Computed values

[DFT (r2SCAN)] antimony(III) oxyfluoride in Pnma: unit cell volume (Z = 4) = 229.8 Å³
[EAM (force field)] TiW8 in I4/mmm: unit cell volume (Z = 2) = 288.2 Å³, volume per atom = 16.01 Å³
[DFT (r2SCAN)] Li2OsIr3 in P63/mmc: conventional cell volume = 165.5 Å³, number of atoms in the cell = 12, volume per atom = 13.79 Å³
[N12] BaIrTe in P-6m2: volume of the conventional unit cell = 83.33 Å³, number of atoms in the cell = 3
[MS2] NaH3Se2O6 in P21/c: volume of the unit cell (24 atoms) = 294.0 Å³
[r²SCANh] Rb5AuO2Te in P4/mmm: unit cell volume (9 atoms) = 303.7 Å³
[r²SCAN+rVV10] RhSn2 in I4/mcm: unit cell volume = 233.5 Å³, number of atoms in the cell = 12
[DFT (PBE)] fcc ruthenium: unit-cell volume (4 atoms) = 55.30 Å³